r2SCAN+rVV10 predicts that Sn$_3$BiAs$_4$ (Cmmm, #65) has an intraband plasma frequency of 6.63 eV, an rms band velocity at the Fermi level of 10.5 ×10⁵ m/s, a bulk resistivity × electron mean free path of 12.5 ×10⁻¹⁶ Ω m², a ħω_p,min of 6.30 eV, a ħω_p (max) of 6.93 eV and a product of resistivity and electron mean free path along the most favourable axis of 12.2 ×10⁻¹⁶ Ω m². r²SCAN gives an iron substitutional on cobalt in CoNi$_2$Ga$_3$ (P4/mmm, #123) (site fraction 1/4) a substitution energy E$_{sub}$ of 0.57 eV. r2SCAN+rVV10 gives amorphous Al50Y50 oxynitride with 29% N (remark: a learned potential made the glass) a mass density of 4.19 g/cm3. r²SCAN gives K$_4$ThO$_4$ (C2/m, #12) a NN Th–O separation of 2.29 angstrom and a NN K–O separation of 2.58 angstrom.